Computed values

Calculations on ScCuIn (F-43m) with HSE06 yield a unit cell volume (Z = 4) of 247.6 Å³.

With PBE, we obtain for LaNi4B (P6/mmm) a unit cell volume (Z = 2) of 157.0 Å³ and a volume per atom of 13.08 Å³.

Calculations on cubic Cs2CuSbCl6 with r2SCAN+rVV10 yield a unit cell volume (Z = 4) of 1097 Å³.

With PET-OMat-S (machine-learned potential), we obtain for Ta2NbPO10 (Cm) a unit cell volume of 333.7 Å³, a number of atoms in the cell of 28 and a volume per atom of 11.92 Å³.

Calculations on YP (yttrium phosphide) (Fm-3m) with LDA yield a unit cell volume of 170.9 Å³ and a number of atoms in the cell of 8.

Calculations on SnSi7 (Cm) with r2SCAN yield a unit cell volume of 347.0 Å³ and a number of formula units Z of 2.

Calculations on Cr2C (I4/mcm) with SevenNet-0 (machine-learned potential) yield a unit cell volume of 104.7 Å³ and a number of formula units Z of 4.

With HSE06, we obtain for W2AlInO8 (Cm) a unit cell volume (24 atoms) of 260.4 Å³ and a volume per atom of 10.85 Å³.

Calculations on BaZrV2O8 (P-3m1) with BEEF-vdW yield a unit cell volume (12 atoms) of 208.7 Å³.

With PBEsol, we obtain for CsRbP2O5 (P1) a unit cell volume of 185.7 Å³ and a number of formula units Z of 1.

With MACE-MPA-0 (machine-learned potential), we obtain for CeTe (Pm-3m) a unit cell volume (2 atoms) of 57.79 Å³.

With r2SCAN, we obtain for MoRh2Pt (Cmmm) a unit cell volume (Z = 2) of 115.4 Å³.